First-principles data

When TiPu3Rb2O12 (space group R-3m) is calculated with DFT-r2SCAN, the unit cell volume (hexagonal axes, Z = 3) is 916.4 Å³.
When V2FeBaNa2O8 (space group C2/m) is calculated with r²SCAN+U, the unit cell volume (Z = 2) is 383.9 Å³.
We ran DFT-PBEsol on MoZr2HfB8 (space group Pmmm) and found that its unit cell volume is 115.1 Å³ and its number of formula units Z is 1.
We ran SevenNet-l3i5 (machine-learned potential) on B20 NiSi (space group P213) and found that its unit cell volume is 91.75 Å³ and its number of formula units Z is 4.
When Pd2Au (space group Fm-3m) is calculated with DFT-PBEsol, the unit cell volume (Z = 4) is 222.5 Å³.
When LaYTa2O8 (space group P2) is calculated with CHGNet 0.3.0 (machine-learned potential), the unit cell volume is 160.8 Å³ and the number of atoms in the cell is 12.
When MoSi2-type ZnTi2 (space group I4/mmm) is calculated with DFT-PBEsol, the unit cell volume is 94.13 Å³ and the number of atoms in the cell is 6.
We ran SevenNet-l3i5 (machine-learned potential) on Ti5MoN6 (space group P-3m1) and found that its unit cell volume is 116.9 Å³ and its number of atoms in the cell is 12.
We ran DFT-r2SCAN on InSc3N4 (space group P2/c) and found that its unit cell volume is 188.4 Å³, its number of atoms in the cell is 16 and its volume per atom is 11.77 Å³.
When CsPF6 (space group Pa-3) is calculated with r²SCAN0, the unit cell volume (Z = 4) is 532.2 Å³.
When HgSrS2 (space group C2/m) is calculated with HSEsol, the unit cell volume (Z = 2) is 238.9 Å³ and the volume per atom is 29.86 Å³.
When Ga3InAsSb3 (space group R3m) is calculated with DFT-PBE, the unit cell volume (hexagonal axes) is 715.9 Å³, the number of atoms in the cell is 24 and the volume per atom is 29.83 Å³.